DFT results

| Formula | Functional | Result |
|---|---|---|
| I41md NbAs(001) on F-43m BAs(110) | r2SCAN+rVV10 | shortest interatomic distance across the interface 2.16 Å |
| film of cubic niobium-tin(110) on cubic hafnium oxide (110), lattice match 2 | r2SCAN+rVV10 | shortest interatomic distance across the interface 2.19 Å; interface dipole potential step ΔV 1.45 eV |
| film of bcc molybdenum(110) on orthorhombic strontium bismuth tantalate (100) | r2SCAN+rVV10 | shortest interatomic distance across the interface 2.01 Å; interface dipole potential step ΔV -1.14 eV |
| Pmmn Ag3Sn(100) on P63mc AlN(0001)B, fit 3 | r2SCAN+rVV10 | shortest interatomic distance across the interface 2.20 Å; interface dipole potential step ΔV -0.773 eV |